Crystal	Space group	Theory	Result
AuF2	Cmce, orthorhombic	r²SCAN+D4	conventional cell volume (12 atoms) 183.0 Å³; volume per atom 15.25 Å³
SbOF	P21/c	r²SCAN+rVV10	volume of the conventional unit cell 190.3 Å³; number of formula units Z 4
NaGaTe2	I-42d, tetragonal	r²SCAN+rVV10	volume of the conventional unit cell 525.9 Å³; number of atoms in the cell 16
InS	R3m	DFT-LDA	volume of the unit cell (hexagonal axes, Z = 6) 299.6 Å³; volume per atom 24.97 Å³